Simulation summary

At the r2SCAN level, Yb_Y in O0.6Y0.4 glass (mean over sites) (remark: the same calculation in HSE06 failed its lab check; a learned potential made the glass) shows a (1+/0) charge transition level above the VBM of 0.12 eV and a (0/1-) charge transition level above the VBM of 3.13 eV. According to r²SCAN with HSE06 band edges, N_Zn in cation-ordered wurtzite Zn3WN4 (site 4b at 0.25 0.33 0.5) has a (1-/2-) charge transition level above the VBM of 2.30 eV, a (1-/2-) charge transition level below the CBM of 1.55 eV, a (2-/3-) charge transition level above the VBM of 3.15 eV and a (2-/3-) charge transition level below the CBM of 0.70 eV. According to HSE06, V_Mg in magnesium germanium arsenide (MgGeAs2) (I-42d, No. 122) has a (2+/1+) charge transition level above the VBM of 0.26 eV, a (2+/1+) charge transition level below the CBM of 1.27 eV, a (1-/2-) charge transition level above the VBM of 0.57 eV and a (1-/2-) charge transition level below the CBM of 0.96 eV. At the r²SCAN with HSE06 band edges level, Ge_Be in BeGeN2 (Pna21, No. 33) (remark: further charges may be stable) shows a (2+/0) charge transition level above the VBM of 3.79 eV and a (2+/0) charge transition level below the CBM of 1.24 eV. At the r²SCAN with HSE06 band edges level, V_K in KAu(IO3)4 (C2, No. 5) (remark: further charges may be stable) shows a (0/1-) charge transition level above the VBM of 1.24 eV and a (0/1-) charge transition level below the CBM of 2.50 eV. According to r²SCAN+rVV10 with HSE06 band edges, N on S's site in Cu2Al2Te3S (C2) has a (0/1-) charge transition level above the VBM of 0.06 eV and a (0/1-) charge transition level below the CBM of 2.00 eV. At the DD-RSH-CAM level, S vacancy in olivine-type Mg2SiS4 (Pnma) (site 8d at 0.17 0.52 0.25) (remark: further charges may be stable) shows a (2+/1+) charge transition level above the VBM of 1.90 eV, a (2+/1+) charge transition level below the CBM of 2.89 eV, a (1+/0) charge transition level above the VBM of 2.18 eV, a (1+/0) charge transition level below the CBM of 2.61 eV, a (0/2-) charge transition level above the VBM of 4.56 eV and a (0/2-) charge transition level below the CBM of 0.23 eV. At the PBE0 level, the Al_Si–Hf_Si complex in β-silicon nitride (remark: some electrons of Al_Si–Hf_Si(-2) may be the host's own) shows a (1-/2-) charge transition level above the VBM of 5.62 eV. At the r2SCAN level, the C_N–Mg_Al complex in 2H-aluminum nitride (remark: C_N–Mg_Al(+4) can rearrange into a lower defect; C_N–Mg_Al(+4) may not be converged) shows a (4+/0) charge transition level above the VBM of 0.14 eV. According to r²SCAN with HSE06 band edges, V_Ba in BaY2Si2O7F2 (P-1, No. 2) has a (1-/2-) charge transition level above the VBM of 2.00 eV and a (1-/2-) charge transition level below the CBM of 4.93 eV. According to HSE06, V_P in BeCdSi2P4 (I-4, No. 82) has a (1+/0) charge transition level above the VBM of 0.67 eV, a (1+/0) charge transition level below the CBM of 1.38 eV, a (0/1-) charge transition level above the VBM of 1.23 eV and a (0/1-) charge transition level below the CBM of 0.83 eV.